With r2SCAN+rVV10, we obtain for Ca4Se3S in P2/c (at 600 K) a frequency below which heat is carried in 100 nm grains (50%) of 79 cm-1 and a frequency below which heat is carried in 100 nm grains (90%) of 136 cm-1. With r2SCAN, we obtain for ThGeO4 in I41/a (at 600 K) a frequency below which heat is carried in 100 nm grains (50%) of 71 cm-1 and a frequency below which heat is carried in 100 nm grains (90%) of 336 cm-1. Calculations on Ba2MnO4 in I4/mmm (for T = 600 K) with r2SCAN+U yield a frequency below which heat is carried in 100 nm grains (50%) of 83 cm-1 and a frequency below which heat is carried in 100 nm grains (90%) of 341 cm-1. With r2SCAN, we obtain for BaAl2Sb2O7 in R32 (for T = 600 K) a frequency below which heat is carried in 100 nm grains (50%) of 49 cm-1 and a frequency below which heat is carried in 100 nm grains (90%) of 229 cm-1. Calculations on MnB4O7 in Cmcm (for T = 300 K) with r2SCAN+U yield a frequency below which heat is carried in 100 nm grains (50%) of 138 cm-1 and a frequency below which heat is carried in 100 nm grains (90%) of 431 cm-1. With r2SCAN, we obtain for Ca2BiO2(AsO4) in Cmc21 (for T = 600 K) a frequency below which heat is carried in 100 nm grains (50%) of 49 cm-1 and a frequency below which heat is carried in 100 nm grains (90%) of 360 cm-1. With r2SCAN+rVV10, we obtain for ordered Sr0.75Ca0.25Te in Cmmm (for T = 600 K) a frequency below which heat is carried in 100 nm grains (50%) of 57 cm-1 and a frequency below which heat is carried in 100 nm grains (90%) of 93 cm-1. With r2SCAN+rVV10, we obtain for NaGdSe2 in R-3m (for T = 300 K) a frequency below which heat is carried in 100 nm grains (50%) of 70 cm-1 and a frequency below which heat is carried in 100 nm grains (90%) of 140 cm-1. Calculations on ZnRu2O6 in P321 (for T = 600 K) with r2SCAN yield a frequency below which heat is carried in 100 nm grains (50%) of 79 cm-1 and a frequency below which heat is carried in 100 nm grains (90%) of 239 cm-1. With r2SCAN+rVV10, we obtain for CrPSeS3 in C2/m (for T = 600 K) a frequency below which heat is carried in 100 nm grains (50%) of 55 cm-1 and a frequency below which heat is carried in 100 nm grains (90%) of 143 cm-1. With r2SCAN, we obtain for Zr2NiRuBi2 in I-42d (for T = 300 K) a frequency below which heat is carried in 100 nm grains (50%) of 66 cm-1 and a frequency below which heat is carried in 100 nm grains (90%) of 150 cm-1. Calculations on YAgTe2O8 in I-4 (for T = 600 K) with r2SCAN yield a frequency below which heat is carried in 100 nm grains (50%) of 54 cm-1 and a frequency below which heat is carried in 100 nm grains (90%) of 248 cm-1. With r2SCAN+U, we obtain for monoclinic Li2FeSiO4 in P21/c (for T = 300 K) a frequency below which heat is carried in 100 nm grains (50%) of 84 cm-1 and a frequency below which heat is carried in 100 nm grains (90%) of 200 cm-1. Calculations on C5A3 (Ca5Al6O14) (for T = 600 K) with r2SCAN yield a frequency below which heat is carried in 100 nm grains (50%) of 76 cm-1 and a frequency below which heat is carried in 100 nm grains (90%) of 427 cm-1. Calculations on ordered Ba0.5Sr0.5ZnOTe in P3m1 (for T = 300 K) with r2SCAN yield a frequency below which heat is carried in 100 nm grains (50%) of 57 cm-1 and a frequency below which heat is carried in 100 nm grains (90%) of 114 cm-1. With r2SCAN, we obtain for Ac2Zr2O7 in Fd-3m (for T = 600 K) a frequency below which heat is carried in 100 nm grains (50%) of 75 cm-1 and a frequency below which heat is carried in 100 nm grains (90%) of 292 cm-1. Calculations on PrEr3S6 in P21/m (for T = 600 K) with r2SCAN yield a frequency below which heat is carried in 100 nm grains (50%) of 54 cm-1 and a frequency below which heat is carried in 100 nm grains (90%) of 111 cm-1. Calculations on CoGeF6 in R-3 (for T = 300 K) with r2SCAN+U yield a frequency below which heat is carried in 100 nm grains (50%) of 72 cm-1 and a frequency below which heat is carried in 100 nm grains (90%) of 194 cm-1. Calculations on Ca3IrO6 in R-3 (for T = 600 K) with r2SCAN yield a frequency below which heat is carried in 100 nm grains (50%) of 64 cm-1 and a frequency below which heat is carried in 100 nm grains (90%) of 188 cm-1. Calculations on CoVO4 in Cmcm (for T = 300 K) with r2SCAN+U yield a frequency below which heat is carried in 100 nm grains (50%) of 135 cm-1 and a frequency below which heat is carried in 100 nm grains (90%) of 311 cm-1. With r2SCAN, we obtain for Mn4P6ON12 in I-43m (for T = 300 K) a frequency below which heat is carried in 100 nm grains (50%) of 97 cm-1 and a frequency below which heat is carried in 100 nm grains (90%) of 409 cm-1. With r2SCAN+rVV10, we obtain for YBr3 in R-3 (for T = 300 K) a frequency below which heat is carried in 100 nm grains (50%) of 31 cm-1 and a frequency below which heat is carried in 100 nm grains (90%) of 99 cm-1. Calculations on MgSe2O7 in P-1 (at 300 K) with r2SCAN yield a frequency below which heat is carried in 100 nm grains (50%) of 54 cm-1. Calculations on Sc2TeS2 in Immm (for T = 600 K) with r2SCAN+rVV10 yield a frequency below which heat is carried in 100 nm grains (50%) of 88 cm-1 and a frequency below which heat is carried in 100 nm grains (90%) of 213 cm-1.